DFT results

* AgV₂O₅ (#5): r²SCAN+U unit cell volume (Z = 4) 444.5 Å³
* Ba5Te2O11 (Immm): r²SCAN+rVV10 cell volume (36 atoms) 594.4 Å³
* Mg₂MnNCl₃ (#156): r²SCAN volume of the conventional unit cell (14 atoms) 279.0 Å³, volume per atom 19.93 Å³
* TaRuFeTl (#216): optB88-vdW unit-cell volume (16 atoms) 252.2 Å³
* magnetoplumbite-type BaFe₁₂O₁₉: r²SCAN+U conventional cell volume (Z = 2) 702.1 Å³
* Co2PtPdSi2 (P-4m2): PBEsol unit cell volume 80.73 Å³, number of atoms in the cell 6
* Li₄Ta₄S₁₁ (#12): r²SCAN unit-cell volume (Z = 2) 745.2 Å³, volume per atom 19.61 Å³
* Li₂SnGeS₄ (#8): BEEF-vdW volume of the conventional unit cell 353.5 Å³, number of formula units Z 2
* WGeSi₂O₈ (#6): PET-OMAD-S+D3(BJ) (machine-learned potential) unit cell volume 106.8 Å³, number of formula units Z 1
* SnAsSe (#52): PET-OMat-S+D3(BJ) (machine-learned potential) unit cell volume (24 atoms) 676.0 Å³
* BaBeTe₂ (#166): PBEsol unit cell volume (hexagonal axes) 351.3 Å³, number of atoms in the cell 12, volume per atom 29.28 Å³
* RbCd4P2Sb (R-3m): r²SCAN volume of the conventional unit cell (hexagonal axes) 661.2 Å³, number of formula units Z 3, volume per atom 27.55 Å³